First-principles data

## SnSi₅N₈ [Pm, #6]
PBEsol+D3(BJ) results
unit cell volume: 156.1 Å³
number of formula units Z: 1
volume per atom: 11.15 Å³

## Si [Ia-3]
PET-OMAD-S (machine-learned potential) results
unit cell volume: 287.4 Å³
number of atoms in the cell: 16
volume per atom: 17.96 Å³

## Ag₂CeAs₂ [P3̄m1, #164]
GGA-PBE results
unit cell volume (Z = 1): 111.9 Å³

## ThTe₂Cl₂ [P1̄, #2]
r2SCAN+D4 results
unit cell volume (10 atoms): 350.0 Å³

## InGa₃P₃As [R3m, #160]
r²SCAN results
unit cell volume (hexagonal axes): 532.4 Å³
number of atoms in the cell: 24

## Rb2NaInF6 [Fm-3m]
r²SCAN results
unit cell volume (Z = 4): 649.2 Å³

## ScSI [Pmmn, #59]
revTPSS results
unit cell volume (6 atoms): 219.7 Å³
volume per atom: 36.61 Å³

## wurtzite gallium phosphide [P6₃mc, #186]
GGA-PBE results
unit cell volume (Z = 2): 83.45 Å³

## MgSnN2 [R3m]
GGA-PBE results
unit cell volume (hexagonal axes, 12 atoms): 173.8 Å³

## vacancy-ordered double perovskite rubidium hexachlorostannate [Fm3̄m, #225]
GGA-PBEsol results
unit cell volume: 1031 Å³
number of atoms in the cell: 36
volume per atom: 28.63 Å³

## Pt₂NiSi₆ [P3̄m1, #164]
DFT-LDA results
unit cell volume (Z = 1): 133.9 Å³

## In₃Ga₅C₆ [Pm, #6]
GGA-PBEsol results
unit cell volume: 200.2 Å³
number of formula units Z: 1
volume per atom: 14.30 Å³

## Nb₃RuMo₄ [P4/mmm, #123]
r²SCAN results
unit cell volume (Z = 1): 129.8 Å³

## Hg₅STe₄ [Imm2, #44]
Stillinger-Weber (force field) results
unit cell volume (20 atoms): 634.4 Å³
volume per atom: 31.72 Å³

## Na₄Ag₃AuTe₂Se₂ [Fmm2, #42]
GGA-PBEsol results
unit cell volume: 1101 Å³
number of formula units Z: 4

## YPd [Pm-3m]
PET-MAD-S 1.6 (machine-learned potential) results
unit cell volume (Z = 1): 43.03 Å³